DFT results

Within DFT (PBEsol), La<sub>4</sub>Ni<sub>6</sub>Rh<sub>2</sub>SiGe<sub>7</sub> (I-42m) is found to have a cell volume V of 673.8 Å³ and a number of atoms in the cell of 40.
Within revTPSS, intermetallic YCo<sub>4</sub>Ga (Cmmm) is found to have a volume of the unit cell (Z = 2) of 166.9 Å³ and a volume per atom of 13.91 Å³.
Within SevenNet-l3i5 (machine-learned potential), delta-WN (P-6m2) is found to have a unit cell volume of 20.79 Å³ and a number of formula units Z of 1.
Within MS-B86bl, intermetallic IrRu (I4<sub>1</sub>/amd) is found to have a cell volume V (Z = 4) of 109.6 Å³.